DFT results

crystal; space group; case; functional; calculated band gap [eV]
Ni0.625Zn0.375TiO3; No. 148; substitutionally disordered alloy; HSE06; 4.29
ZnNaAsO4; No. 82; -; HSE12s; 5.46
C4H12Si; Pnma; at 8 GPa; r2SCAN+D3(BJ); 6.92
AlKH2; No. 63; -; HSE06; 1.77
Al2SbP; I-42d; -; DD-r2SCANH with spin-orbit coupling; 1.90
WZrS2Se2; P3m1; -0.8% biaxial strain in the (0001) plane; HSE12s; 0.00
K2GaB5O10·4H2O; No. 20; -; r²SCAN; 5.53
GaHgLa; No. 194; -; r²SCAN; 0.00